Computed values

1. Pd2Si(100) slab (space group P4/nmm, #129), outermost layer half a layer of Pd2Si, subsurface Pd2Si: r²SCAN vertical relaxation of surface silicon (negative towards the centre of the slab) -0.47 Å
2. SrBi2O6 (space group P-31m, #162): r2SCAN shifted to the HSE06 gap direct absorption onset at α = 1 μm⁻¹ 3.02 eV, calculated excess of the optical onset over the energy gap 0.25 eV, direct absorption onset at α = 10 μm⁻¹ 3.60 eV, 589 nm absorption coefficient due to k-conserving transitions 0.00 per μm, theoretical maximum power conversion efficiency of a 0.5 μm thick solar cell from direct absorption 4.2 %
3. Y4N2SeS2 (space group C2/m, #12), negative charge carriers (e⁻): HSE06+SOC Seebeck coefficient (1e+18 cm⁻³ doping, 600 K) -628 μV K⁻¹, Seebeck coefficient (1e+19 cm⁻³ doping, 600 K) -430 μV K⁻¹, Seebeck coefficient (1e+20 cm⁻³ doping, 600 K) -234 μV K⁻¹, Seebeck coefficient (1e+21 cm⁻³ doping, 600 K) -54 μV K⁻¹
4. Rh3Zn2Sb (space group P-3m1, #164): r²SCAN compression modulus 187 GPa